Calculated properties

Crystal & Space group & System & Theory & Remark & Workfunction [eV] & observed \\
\hline
CaAc3 & Pm-3m & (111) surface & PBE & - & 2.90 & - \\
orthorhombic HfPdSi (001) surface & Pnma & 3.8 Å film & PBE & - & 3.56 & - \\
PdPtSTe & R3m & sheet, 1 layer & rev-vdW-DF2 & doubtful & 5.79 & - \\
orthorhombic VW$_{2}$Si$_{6}$ (001) surface & Immm & 9.5 Å film & PBEsol & - & 4.90 & - \\
cubic YRh$_{3}$C (221) surface & Pm$\bar{3}$m & - & r2SCAN & - & 3.99 & - \\
hexagonal molybdenum monophosphide (MoP) & P$\bar{6}$m2 & (11$\bar{2}$0) facet, 6.5 Å film & optB88-vdW & - & 4.80 & - \\
orthorhombic La$_{3}$Ru (010) surface & Pnma & - & PBE & - & 2.54 & - \\
BaSi & - & (100) film, about 7 Å thick, with La for the outermost Ba & PBEsol & - & 3.49 & - \\
inverse perovskite Ba$_{3}$PbO (110) surface & Pm$\bar{3}$m & - & r2SCAN & - & 1.58 & - \\
half-Heusler LuPtBi (110) surface & - & - & r2SCAN+rVV10 & - & 3.84 & - \\
aluminium (Al) & - & (001) facet, 8.1 Å film & PBE & - & 4.34 & work function 4.41 eV (fcc, (001) face) \\
cubic ZrCuAu$_{2}$ (111) surface & Fm$\bar{3}$m & - & r2SCAN & - & 4.70 & - \\
BiVSe4 & P2/m & sheet, 1 layer & PBE+D3(BJ) & - & 5.41 & - \\
orthorhombic SrSc$_{4}$Si$_{4}$ (001) surface & Pmmn & - & r2SCAN & - & 2.46 & - \\
cubic LaIrSi (110) surface & P2$_{1}$3 & - & r2SCAN & - & 2.67 & - \\
SnGeSe$_{4}$ & - & In replacing Ge in a sheet, 16.7% In & LDA & - & 6.07 & - \\
orthorhombic WNiOs (100) surface & Ama2 & no spin & r2SCAN & - & 5.03 & - \\
orthorhombic TaNbN$_{2}$ (100) surface & Imm2 & 7.3 Å film & PBEsol & - & 4.29 & - \\
Hf2SnN MAX phase & P63/mmc & (10-12) surface & r2SCAN & - & 3.86 & - \\
CsCl-type SiCo & Pm-3m & (110) surface, 13.8 Å film & PBEsol & - & 4.90 & SiCo (P213): work function 4.87 eV (polycrystal) \\
L1₀-ordered AgAu (100) surface & - & - & r2SCAN & - & 4.67 & - \\
Bi2Te3-type indium sesquitelluride & - & sheet, 3 layers & PBE+D3(BJ) & - & 5.22 & - \\
Mo2ReS5Se & Cm & sheet, 2 layers & optB88-vdW & doubtful & 4.41 & - \\
orthorhombic IrPtO$_{4}$ (010) surface & Cmmm & 12.9 Å film & PBE & - & 6.32 & - \\
delta-tungsten mononitride (11$\bar{2}$0) surface & P$\bar{6}$m2 & 10.0 Å film & PBEsol & - & 4.53 & WN (phase not stated): work function 5 eV (capacitor top electrode material) \\
hcp hafnium metal (10$\bar{1}$0) surface & - & 16.6 Å film & PW91 & - & 3.93 & Hf (hcp, P63/mmc): work function 3.6 eV (polycrystal) \\
monoclinic Rh$_{3}$Ni$_{2}$ (100) surface & C2/m & 3.8 Å film & PBE & - & 4.82 & - \\
B2CTe & R3m & sheet, 4 layers & LDA & doubtful & 3.18 & - \\
hexagonal Mo$_{5}$N$_{6}$ (11$\bar{2}$1) surface & P6$_{3}$/mcm & - & r2SCAN & - & 4.44 & - \\
monoclinic TiSnSSe$_{3}$ & Pm & sheet, 2 layers & LDA & doubtful & 6.12 & - \\
trigonal PtNiCuAl$_{2}$ (11$\bar{2}$0) surface & P3m1 & 8.1 Å film & PBE & - & 4.65 & - \\
orthorhombic WMoGeSi$_{3}$ (010) surface & Amm2 & 9.1 Å film & PW91 & - & 4.32 & - \\